PBEsol run on SnSi5C6 (Pmm2, #25) finished: softest optical mode frequency at q = 0 (negative if unstable) = 137.3 1/cm, direction-averaged CLTE at 300 K = 2.584 ppm/°C, thermodynamic Grüneisen parameter γth at 300 K = 0.727, heat capacity at 300 K under constant pressure = 175.3 J/(mol K), S(298.15 K) = 128.6 J/(mol K)
r2SCAN+rVV10 run on AuSn2Bi (Cmcm) finished: energy above the hull (EAH) = 74 meV atom⁻¹, cohesive energy (E_coh) = 3.33 eV atom⁻¹, total density of states (TDOS) at EF = 0.36 per eV per atom, bare electronic specific heat coefficient γ = 3.36 mJ/(mol K²), ρ_calc = 9.70 g/cm3, energy of formation including the spin-orbit interaction = -0.004 eV atom⁻¹